Computed values

LaMgZn4 (P6/mmm)
functional: r²SCAN
G: 42.3 GPa
elastic modulus: 105 GPa
ν: 0.24
crystallographic density Dx: 5.93 g/cm3
B: 66.8 GPa
universal anisotropy factor AU: 0.04